Hf4SnSi in P4/mcc was studied in r2SCAN, where its electrons per atom (filled shells, Hf 5d) equals 3.1, its band centre from the Fermi level (filled shells, Hf 5d) equals -1.60 eV, its electrons per atom (filled shells, Sn 5s) equals 1.2, its band centre from the Fermi level (filled shells, Sn 5s) equals -8.30 eV, its electrons per atom (filled shells, Sn 5p) equals 3.0 and its band centre from the Fermi level (filled shells, Sn 5p) equals -3.35 eV. Within r2SCAN, Rh2AsO6 in No. 58 is found to have an electrons per atom (filled shells, Rh 4d) of 7.1, a band centre from the Fermi level (filled shells, Rh 4d) of -3.10 eV, an electrons per atom (filled shells, As 4s) of 0.7, a band centre from the Fermi level (filled shells, As 4s) of -10.54 eV, an electrons per atom (filled shells, As 4p) of 1.1 and a band centre from the Fermi level (filled shells, As 4p) of -7.21 eV.